{"formula": "Ba(O2)F3", "sg": "P-1", "xc": "HSE06", "theoretical monolayer band gap [eV]": 2.71}
{"formula": "SrBi2Se4", "sg": "R-3m", "xc": "HSE06", "theoretical monolayer band gap [eV]": 1.80}
{"formula": "LaGdO2I2", "sg": "P4mm", "xc": "HSE06", "theoretical monolayer band gap [eV]": 4.66}
{"formula": "C7H4AgBrO3", "sg": "P2_1/c", "xc": "HSE06", "theoretical monolayer band gap [eV]": 4.08}
{"formula": "Te3SeO8", "sg": "P-1", "xc": "HSE06", "theoretical monolayer band gap [eV]": 4.07}
{"formula": "C6H12CaMnO12", "sg": "C2/c", "xc": "HSE06", "theoretical monolayer band gap [eV]": 4.87}
{"formula": "ordered InSe0.75S0.25", "sg": "Pmn2_1", "xc": "r2SCAN+rVV10", "theoretical monolayer band gap [eV]": 1.64, "theoretical E_g,dir (monolayer) [eV]": 1.73}
{"formula": "Rb2Ag3Cl8", "sg": "P4/mmm", "xc": "r2SCAN+rVV10", "theoretical monolayer band gap [eV]": 0.00}
{"formula": "Ag(PF6)2", "sg": "P-1", "xc": "HSE06", "theoretical monolayer band gap [eV]": 2.93}
{"formula": "NiGeS3", "sg": "Amm2", "xc": "HSE06", "theoretical monolayer band gap [eV]": 2.10}
{"formula": "PrI2Cl", "sg": "Cmcm", "xc": "HSE06", "remark": "4f levels left out", "theoretical monolayer band gap [eV]": 3.80}
{"formula": "C2H9BKN", "sg": "P21/c", "xc": "HSE06", "theoretical monolayer band gap [eV]": 4.65}